Simulation summary

Within PBEsol, V2Nb5 in I4/mmm is found to have a cell volume of 227.3 Å³ and a number of atoms in the cell of 14.
Within rev-vdW-DF2, Ge2SnS3Se3 in P3m1 is found to have a cell volume (Z = 1) of 202.3 Å³.
Within r²SCAN, Au2Mg in Cmcm is found to have a cell volume (12 atoms) of 209.9 Å³.
Cd2SSe in P3m1 was studied in r²SCAN, where its cell volume equals 108.6 Å³ and its number of atoms in the cell equals 4.
Within r²SCAN, InAl2As2Bi in P3m1 is found to have a cell volume (6 atoms) of 165.7 Å³ and a volume per atom of 27.62 Å³.
RhFeYbGe2 in I-4m2 was studied in r²SCAN, where its cell volume (Z = 2) equals 170.8 Å³ and its volume per atom equals 17.08 Å³.
Cu7Ge in Immm was studied in r²SCAN, where its cell volume equals 189.9 Å³ and its number of atoms in the cell equals 16.
HfZnMgO4 in Imma was studied in PET-OMat-S+D3(BJ) (machine-learned potential), where its cell volume equals 328.0 Å³ and its number of formula units Z equals 4.
Within HISS, In2Au in Fm-3m is found to have a cell volume of 281.0 Å³ and a number of atoms in the cell of 12.
SiBr2Cl in C2/m was studied in HSE06+D3, where its cell volume equals 561.5 Å³, its number of formula units Z equals 4 and its volume per atom equals 35.09 Å³.
SnRh15Ti4 in P4/mmm was studied in r²SCAN, where its cell volume equals 283.6 Å³ and its number of formula units Z equals 1.
TiNb3MoNi in I4/mmm was studied in SOGGA, where its cell volume equals 374.4 Å³ and its number of formula units Z equals 4.
Within PBEsol, Al4P3N in P-43m is found to have a cell volume of 138.8 Å³, a number of formula units Z of 1 and a volume per atom of 17.35 Å³.
Within r²SCAN, ZrSiTe in I4/mmm is found to have a cell volume of 284.8 Å³ and a number of formula units Z of 4.
Within r²SCAN+rVV10, P4O6 in P21/m is found to have a cell volume (20 atoms) of 297.4 Å³.
CuPt2Co in P2/m was studied in MACE-MPA-0 (machine-learned potential), where its cell volume equals 55.57 Å³ and its number of atoms in the cell equals 4.
Within PBEsol, GaInScN3 in P3m1 is found to have a cell volume of 66.39 Å³ and a number of atoms in the cell of 6.
BaScO2I in Cmcm was studied in SevenNet-0 (machine-learned potential), where its cell volume equals 500.2 Å³ and its number of atoms in the cell equals 20.
Within PET-OMat-S (machine-learned potential), ordered Ta0.75Nb0.25C in Cmmm is found to have a cell volume of 180.5 Å³ and a number of atoms in the cell of 16.
Within PBE, VAl2O4 in Imma is found to have a cell volume of 281.4 Å³ and a number of formula units Z of 4.
MgK2I4 in P21 was studied in r²SCAN+rVV10, where its cell volume (Z = 2) equals 590.9 Å³.
Within HSE06, ScGe2 in Cmcm is found to have a cell volume of 219.1 Å³ and a number of formula units Z of 4.
Within PBEsol, Al5P4As in I-4 is found to have a cell volume of 418.5 Å³ and a number of formula units Z of 2.
Within LDA, K2Mo3O10 in C2/c is found to have a cell volume (60 atoms) of 896.4 Å³.